{"formula": "P63/mmc Lu(10-11) on P42/mnm SnO2(110)", "xc": "r2SCAN+rVV10", "remark": "this method failed a lab check: work of separation", "work of separation [J/m2]": 5.01}
{"formula": "interface between Fe(110) and Sr-terminated SrVO3(001)", "xc": "r2SCAN+rVV10", "work of separation [J/m2]": 1.26, "work of adhesion Wad (at most 2γ_metal) [J/m2]": 1.26, "contact angle (CA) [°]": 124, "vertical distance across the interface [Å]": 2.74}
{"formula": "Ni2IrZn6", "sg": "P-3m1, trigonal", "xc": "r2SCAN", "EFG Vzz (Ni) [×10²¹ V/m²]": 0.49, "quadrupole asymmetry parameter for nickel": 0.00, "Ni quadrupolar coupling magnitude [MHz]": 1.92, "highest Ni NQR frequency [MHz]": 0.959}
{"formula": "AgZn7In16O32", "sg": "P-43m, cubic", "xc": "r2SCANh", "remark": "the magnetic order is undecided", "net magnetic moment μ [Bohr magnetons per atom]": 0.02}
{"formula": "CeNF", "sg": "P4/nmm", "xc": "r2SCAN", "energy above the convex hull [meV/atom]": 0.0, "crystal binding energy relative to isolated atoms [eV per atom]": 6.06, "ρ [g/cm^3]": 6.55}
{"formula": "La5RuGe2", "sg": "Pbam, orthorhombic", "xc": "r2SCAN", "second-order elastic constant C11 [GPa]": 66.1, "second-order elastic constant C12 [GPa]": 37.1, "second-order elastic constant C13 [GPa]": 36.8, "second-order elastic constant C22 [GPa]": 90.5, "second-order elastic constant C23 [GPa]": 43.2, "second-order elastic constant C33 [GPa]": 95.9}
{"formula": "rubidium hexafluororuthenate(V) (RbRuF6)", "sg": "R-3m, rhombohedral", "xc": "r2SCAN", "G [GPa]": 8, "Young's modulus [GPa]": 22}
{"formula": "TlPuSe2", "sg": "R-3m", "xc": "r2SCAN+rVV10", "energy above the convex hull [meV/atom]": 0.0, "crystal binding energy relative to isolated atoms [eV per atom]": 4.26, "ρ [g/cm^3]": 8.42, "ΔEf with SOC [eV per atom]": -1.340}